DFT results

[optPBE-vdW] Au-Zn compound AuZn2 (#225): ΔEf = -0.2 eV atom⁻¹
[HSE06] MoCoNi2 (Cmcm), (001) surface, 8.3 Å film: calculated energy band gap = 0.0 eV
[r2SCAN+rVV10] In2AgAsS2 (#119): band gap pressure coefficient = 32.1 meV/GPa, calculated change in band gap per unit volumetric strain = -1.97 eV, calculated hydrostatic deformation potential of the lowest direct gap (dE/d ln V) = -1.97 eV, bulk modulus B = 61.2 GPa
[r2SCAN] Sc-Mg-Pd compound Sc2MgPd5 (#55): Sc-3d N(EF) per eV per Sc atom = 0.21, Pd-4d N(EF) per eV per Pd atom = 0.069